Calculated properties

Bi2Ba (#63) / BEEF-vdW / unit cell volume (12 atoms) 465.6 Å³
Al6PtLa2Ge4 (#166) / DFT (r2SCAN) / conventional cell volume (hexagonal axes, 39 atoms) 828.0 Å³ / volume per atom 21.23 Å³
cubic SnSrO3 (#221) / DFT (PBEsol) / unit cell volume 66.73 Å³ / number of formula units Z 1 / volume per atom 13.35 Å³
CoLa6O12 (#148) / DFT (r2SCAN) / conventional cell volume (hexagonal axes, 57 atoms) 891.6 Å³ / volume per atom 15.64 Å³
CoFe3U2 (#166) / DFT (r2SCAN) / volume of the conventional unit cell (hexagonal axes, 18 atoms) 266.4 Å³
TaBaS3 (#194) / r2SCAN+rVV10 / conventional cell volume 232.1 Å³ / number of formula units Z 2
TaAlBa2O6 (#123) / SevenNet-0 (machine-learned potential) / volume of the conventional unit cell 132.3 Å³ / number of formula units Z 1 / volume per atom 13.23 Å³
PdPtZr2 (#65) / DFT (PBEsol) / cell volume 143.7 Å³ / number of atoms in the cell 8